Compound, Symmetry, Theory, Result
WMnMg2O6, #146, r²SCAN+U, "volume of the unit cell (hexagonal axes, 30 atoms) 326.1 Å³; volume per atom 10.87 Å³"
Hg3Sr, #194, DFT-PBE, volume of the unit cell (8 atoms) 226.5 Å³
MnLi2Cl4, #12, DFT-r2SCAN, volume of the unit cell (14 atoms) 278.5 Å³
ordered YHf0.5Zr0.5Sb, #71, DFT-r2SCAN, volume of the unit cell 302.7 Å³; number of atoms in the cell 12